r2SCAN+rVV10 gives In₃₆ReSe₁₇Te₁₈ [P3m1] an enthalpy of formation of -0.5 eV atom⁻¹.
PET-OMat (a learned potential that was trained on PBE), at its own relaxed structure and not DFT's predicts that NiPr [Cmcm] has an enthalpy of formation of -0.3 eV atom⁻¹. Experiment gives it a formation enthalpy of -56.2 kJ/mol (CrB type).
DFT-r2SCAN gives HO₃Sc₄ [Pm3̄m] an enthalpy of formation of -2.4 eV atom⁻¹.
DFT (LDA) gives Cd₃Hg₃SeTe₅ [Pmm2] (remark: doubtful: it includes the strain energy of another functional's geometry) an enthalpy of formation of -0.3 eV atom⁻¹.
DFT-PBEsol gives KNaCu2TeSe [P-3m1] (2 + 2 superlattice) an enthalpy of formation of -0.5 eV atom⁻¹.
r2SCAN+rVV10 predicts that CsKTl2Se4 [I422] (I422 order with 33% unlike pairs) (remark: doubtful: it includes the strain energy of another functional's geometry) has an enthalpy of formation of -0.8 eV atom⁻¹.
DFT-r2SCAN gives K2TaF7 [P21/c] an enthalpy of formation of -3.5 eV atom⁻¹.
DFT-r2SCAN gives sodium pentafluorotellurate(IV) [Pnma] an enthalpy of formation of -2.5 eV atom⁻¹.
DFT-r2SCAN gives ordered MgCuSn₀.₇₅Ge₀.₂₅ [P4̄3m] an enthalpy of formation of -0.2 eV atom⁻¹.
r2SCAN+rVV10 gives NiRu2 [P-3m1] an enthalpy of formation of 0.2 eV atom⁻¹.
DFT-r2SCAN gives Mg₄N₄Ti [P1̄] an enthalpy of formation of -1.2 eV atom⁻¹.
PET-MAD-S 1.6 (machine-learned potential) predicts that BaPbSeTe [R3m] has an enthalpy of formation of -1.4 eV atom⁻¹.
DFT-r2SCAN predicts that Ba₄CrO₁₂Pa₃ [Im3̄m] has an enthalpy of formation of -3.3 eV atom⁻¹.
r2SCAN+rVV10 gives HfInTe₂ [R3m] an enthalpy of formation of -0.6 eV atom⁻¹.
DFT-r2SCAN gives HO₂SrV [P4/mmm] an enthalpy of formation of -2.3 eV atom⁻¹.
DFT-PBEsol gives Pb₃S₄Sn [Pmn2₁] an enthalpy of formation of -0.5 eV atom⁻¹.